| Formula | Symmetry | Theory | Remark | Result |
|---|---|---|---|---|
| stannite HgCu2SiTe4 | I-42m | r2SCAN+rVV10 | - | pressure coefficient of the band gap dE_g/dP 22.2 meV/GPa; calculated derivative of the band gap with respect to ln V -1.27 eV; calculated V(∂Eg^dir/∂V) -2.70 eV; bulk modulus (K) 57.0 GPa |
| BaCuSe2O6 | Pmn2_1 | r2SCAN meta-GGA | - | hole eff. mass (b direction) 1.0 m₀; effective mass of holes in the a direction 44 m₀ |
| MgTiIn2 | P4/mmm | r2SCAN meta-GGA | - | shear elastic modulus 51.1 GPa; Young modulus 124 GPa; Poisson's ratio ν 0.21; ρ 6.18 g/cm3; bulk modulus (K) 71.8 GPa; A^U 0.20 |
| Sb4Te3Se3 | R3m | rev-vdW-DF2 | - | net magnetization 0.00 μB/atom |
| Al2CeGe2 | P-3m1 | HSEsol | - | net magnetization 0.26 μB/atom |
| VSnNb2S8 | Pmm2 | rVV10 | doubtful | net magnetization 0.15 μB/atom |
| anticotunnite cesium selenide | - | r2SCAN+rVV10 shifted to the HSE06 gap | - | photon energy at which the direct absorption coefficient reaches 1 μm⁻¹ 3.28 eV; calculated excess of the optical onset over the energy gap 0.37 eV; photon energy at which the direct absorption coefficient reaches 10 μm⁻¹ 3.83 eV; coefficient of direct absorption for 589 nm light 0.00 per μm; η_max of an ideal 0.5 μm thick solar cell (direct transitions only) 2.5 % |
| CuAsOSe | P2_1 | r2SCAN meta-GGA | without LO-TO splitting | highest phonon wavenumber at q = 0 (without LO–TO splitting) 760 cm⁻¹ |